Within PET-OMAD-S (machine-learned potential), Sn2In6Ag2AuCu5 (Fmm2) is found to have a volume of the unit cell (64 atoms) of 1194 Å³. CoMnB2 (Pmn21) was studied in r2SCAN meta-GGA, where its volume of the conventional unit cell equals 64.08 Å³ and its number of formula units Z equals 2. Within SevenNet-0 (machine-learned potential), GeO2 (C2/c) is found to have a conventional cell volume (24 atoms) of 400.1 Å³ and a volume per atom of 16.67 Å³. TiSi5C6 (P3m1) was studied in HISS, where its conventional cell volume equals 126.9 Å³, its number of formula units Z equals 1 and its volume per atom equals 10.57 Å³. C20H28Cl2CoN8O12 (P-1) was studied in r2SCAN+rVV10, where its unit cell volume equals 681.6 Å³ and its number of formula units Z equals 1. β-K2SO4-type thallium(I) selenate was studied in r2SCAN meta-GGA, where its unit cell volume (Z = 4) equals 529.5 Å³ and its volume per atom equals 18.91 Å³. CaCd3O4 (Cmmm) was studied in MACE-MPA-0 (machine-learned potential), where its unit cell volume equals 218.8 Å³ and its number of formula units Z equals 2. Within r2SCAN+U, AlNiNa2F7 (Imma) is found to have a volume of the unit cell (44 atoms) of 516.6 Å³. Li2SiS2Se (Imm2) was studied in r2SCAN meta-GGA, where its volume of the conventional unit cell equals 245.3 Å³ and its number of formula units Z equals 2. Within r2SCAN meta-GGA, Gd2Co7-type Ni7La2 is found to have a volume of the unit cell (hexagonal axes) of 791.6 Å³, a number of atoms in the cell of 54 and a volume per atom of 14.66 Å³. GdAg3P3 (Cmcm) was studied in PBE+U, where its unit cell volume equals 594.4 Å³ and its number of formula units Z equals 4. SnPt2 (Pnma) was studied in r2SCAN meta-GGA, where its unit cell volume equals 209.4 Å³ and its number of formula units Z equals 4. Within vdW-DF-cx, Al2Ba (Fd-3m) is found to have a unit cell volume of 598.6 Å³ and a number of formula units Z of 8. Within PET-OMat-S (machine-learned potential), AlZn4Pd5 (P4/mmm) is found to have a unit cell volume (10 atoms) of 144.8 Å³ and a volume per atom of 14.48 Å³. Within PET-MAD-S 1.6 (machine-learned potential), Ga8Sn (I4/mmm) is found to have a unit cell volume (Z = 2) of 344.4 Å³ and a volume per atom of 19.13 Å³. PdGeF6 (R-3m) was studied in GGA-PBEsol (remark: doubtful), where its cell volume (hexagonal axes, Z = 3) equals 375.5 Å³. Within r2SCAN meta-GGA, CsPaO3 (Pm-3m) is found to have a unit-cell volume (Z = 1) of 86.95 Å³. Within GGA-PBEsol, PdTlRbF3Br (Pm) is found to have a unit cell volume (Z = 1) of 155.4 Å³ and a volume per atom of 22.20 Å³. Within r2SCAN meta-GGA, CaP5 (P21/m) is found to have a unit cell volume (12 atoms) of 253.6 Å³ and a volume per atom of 21.13 Å³. β-copper monoselenide was studied in rev-vdW-DF2, where its volume of the conventional unit cell (Z = 12) equals 477.4 Å³ and its volume per atom equals 19.89 Å³. Al2Sr2Si2P3N3 (P1) was studied in r2SCAN meta-GGA, where its unit cell volume equals 203.0 Å³ and its number of formula units Z equals 1. SnGe (Pmna) was studied in HSEsol, where its unit cell volume (8 atoms) equals 222.5 Å³. Within MEAM (force field), Ni2V3 (I4/mmm) is found to have a unit-cell volume of 126.2 Å³ and a number of atoms in the cell of 10. Within MACE-MPA-0+D3(BJ) (machine-learned potential), GaIn2BiO6 (R3) is found to have a volume of the unit cell (hexagonal axes, 30 atoms) of 382.9 Å³. Within GFN1-xTB (tight binding), GeC (germanium carbide) (P-6m2) is found to have a cell volume V (4 atoms) of 51.63 Å³. MoSeTe (P-6m2) was studied in rev-vdW-DF2, where its unit cell volume (Z = 2) equals 136.8 Å³. Within HSE06 hybrid DFT, ZrTiPbO2 (Cmcm) is found to have a volume of the conventional unit cell of 320.2 Å³ and a number of atoms in the cell of 20. Zn2Ca3Ge4 (C2/m) was studied in r2SCAN meta-GGA, where its volume of the conventional unit cell equals 380.9 Å³ and its number of formula units Z equals 2. Within MS2, zircon lutetium orthovanadate is found to have a unit-cell volume (24 atoms) of 306.0 Å³ and a volume per atom of 12.75 Å³. Within r2SCAN+D4, WTe2 (tungsten telluride) (R3m) is found to have a unit-cell volume (hexagonal axes) of 235.2 Å³ and a number of atoms in the cell of 9. Within r2SCAN+rVV10, FeC7I2 (P2) is found to have a volume of the conventional unit cell of 372.2 Å³, a number of atoms in the cell of 20 and a volume per atom of 18.61 Å³. Al2LuYO6 (R32) was studied in MACE-MPA-0 (machine-learned potential), where its unit cell volume (hexagonal axes) equals 305.6 Å³, its number of atoms in the cell equals 30 and its volume per atom equals 10.19 Å³.